Computed values

hexagonal FeTe
functional: rVV10
density of states within about 0.4 eV of the Fermi level: 0.900 states/eV per atom
spin polarisation near the Fermi level: -17.20 %
largest spin moment on one atom: 1.548 μB
experiment: FeTe (P4/nmm): ordered moment 2 μB (for Fe, approximate value, slight excess Fe, neutron diffraction)

U<sub>3</sub>Si (No. 63)
functional: DFT (PBE)
density: 15.72 g/cm³
energy above competing phases: 213 meV/atom
cohesive energy: 5.88 eV/atom
states at Fermi level: 2.64 per eV per atom
experiment: U3Si (I4/mcm): density 15.6 g/cm³

Mo<sub>3</sub>NiB<sub>3</sub> (No. 63)
functional: derived from a sum over the Fermi surface (r2SCAN on LDA's structure, without spin-orbit coupling)
ratio of the highest to the lowest plasma frequency: 1.13

Cs3Sb (P63/mmc)
functional: TASK
mean electron effective mass: 0.37 m_e

SnPS3 (Pc)
functional: DFT (PBE)
computed band gap: 2.15 eV

BaPo (Fm-3m)
functional: DFT (r2SCAN)
volume: 46.7 Å³/atom

B2AsSb (R3m), at 8 GPa
functional: PET-OMat-S (machine-learned potential)
mean lattice thermal conductivity at 300 K: 306.3 W/(m K)
lattice thermal conductivity across the c axis at 300 K: 352.2 W/(m K)
lattice thermal conductivity along the c axis at 300 K: 214.5 W/(m K)
mean lattice thermal conductivity at 300 K with a single isotope of each element: 370.0 W/(m K)

ScNi (No. 221), under 12 GPa pressure
functional: DFT (PBEsol)
density of states within about 0.2 eV of the Fermi level: 0.598 states/eV per atom
mean Fermi velocity: 6.430 10⁵ m/s
shear modulus (Hill average): 60.19 GPa
Young's modulus (Hill average): 161.0 GPa
elastic constant C11: 234.1 GPa
elastic constant C12: 130.8 GPa

K2LiGaBi2 (Ibam)
functional: hybrid DFT (HSE06)
computed band gap: 0.61 eV

ZrNiPt<sub>2</sub> (No. 123)
functional: DFT (r2SCAN)
formation energy: -0.91 eV/atom

KNa2AlF6 (Fm-3m)
functional: r2SCAN+rVV10
volume: 14.8 Å³/atom

Ti<sub>2</sub>CS<sub>2</sub> (No. 139)
functional: r2SCAN+rVV10
lattice constant a: 4.050 Å
lattice constant c: 10.80 Å
density: 3.223 g/cm³
mean distance to the nearest neighbour: 2.231 Å